First-principles data

At the PET-OMat-S (machine-learned potential) level, ZnPbSn4N2 [P-6m2, #187] (remark: doubtful: it includes the strain energy of another functional's geometry) shows a formation energy of 0.31 eV per atom.
According to r2SCAN, NaAg2MgZnGa3S8(10-1) [P2, #3] has an E_surf of 0.54 J m⁻².
According to r2SCAN with HSE06 band edges, W on Mg's site in Mg3WN4 [Pmn21] (site 4b at 0.25 0.33 0.5, in the growth that favours it most) has an energy of formation for net charge -2 with the electron chemical potential at the VBM of 13.26 eV and an energy of formation for net charge -3 with the electron chemical potential at the VBM of 18.37 eV.
At the LDA level, ZrSn3O8 [Pmmm] (remark: doubtful: it includes the strain energy of another functional's geometry) shows a formation energy of -2.37 eV per atom.
According to r2SCAN, BaHg2O3 [Immm, #71] has a shear modulus of 27 GPa and a Young's modulus of 73 GPa.
According to r2SCAN, Y2CoGa [Amm2, #38] (remark: metallic, and in good metals electrons carry most of the heat) has a ratio of bulk modulus to shear modulus of 2.90, a longitudinal wave speed cL of 4.00 km s⁻¹, a transverse sound velocity of 1.95 km s⁻¹, a mean sound speed of 2.19 km s⁻¹, a Debye temperature of 231 K and a theoretical minimum κL of 0.55 W m-1 K-1.
According to r2SCAN+rVV10 with HSE06 band edges, Cmcm ScGe(010) on P212121 BeO2H2(011) (remark: this method failed a lab check: a barrier's change between two metals on one substrate) has an n-type Schottky barrier of 1.59 eV and a p-type Schottky barrier of 6.01 eV.
According to r2SCAN, BaSnTeO6 [P-31c] (at 300 K) has a median speed of heat-carrying phonons along the lowest-κ direction of 1.8 km s⁻¹ and a median relaxation time of heat-carrying phonons along the lowest-κ direction of 15 ps.
According to PBEsol, Ga-site Tl (TlGa) (4-fold site) in Sr2Rh4ZnGa3 [C222, #21] (1 in every 9 substituted) has a density of electronic states g(E) within roughly 0.4 eV on either side of the Fermi level of 0.371 states/eV per atom.
At the r2SCAN level, HfPdCuAl [F-43m] shows a second-order elastic constant C11 of 189 GPa, a second-order elastic constant C12 of 145 GPa and a second-order elastic constant C44 of 64.8 GPa.
At the r2SCAN+rVV10 level, half-Heusler LiMgSb [F-43m, #216] shows a volume per atom of 24.1 Å^3/atom.
At the r2SCAN level, a neutral vacancy on the Zn sublattice (VZn) in Ba2ZnAlF9 [Pnma, #62] (Zn-rich chemical potentials) shows an E_form of 8.56 eV.